According to r²SCANh, LiCa6Cu5BiP5 in P-62m has a net spin moment of 0.0 μB per atom.

According to r²SCAN, orthorhombic CuPt$_2$Ge in Fmmm has a mean atomic volume of 14 Å³/atom.